- β-Cs2I4O11, Ca(Cs), position 4e, fractional coordinates 0.12, 0.25, 0.06, with the crystal's decomposition phases as atomic reservoirs: r2SCAN with HSE06 band edges formation energy (EF = Eg/2) 2.39 eV
- Fd-3m La2Zr2O7(110) on F-43m BeSe(110): r2SCAN+rVV10 with HSE06 band edges valence band offset (La2Zr2O7 relative to BeSe) -1.89 eV, conduction band offset (La2Zr2O7 relative to BeSe) 0.32 eV
- AuPd8Ti2 (space group C2/m): r²SCAN average QTAIM atomic volume of Ti 9.4 Å3, average QTAIM atomic volume of Pd 16.4 Å3, average QTAIM atomic volume of Au 18.1 Å3
- Au2Ba4Pt (space group C2/m): r²SCAN atomic volume 40 A^3/atom
- cadmium(II) telluride (space group Cm): bond-order (force field) highest phonon frequency at q = 0 for the cell used in the calculation 184.6 cm^-1
- monoclinic As2Te3 (201) on cubic LiCl (100): r2SCAN+rVV10 ideal work of separation 0.19 J m⁻², shortest distance across the interface 3.16 angstrom, interfacial dipole 0.09 eV
- O5Ti2V (space group Cc): r2SCANh E_f -3.2 eV/atom
- Rh2PtGe (space group Cmcm): r²SCAN dNN(Rh–Ge) 2.47 angstrom, dNN(Pt–Ge) 2.63 angstrom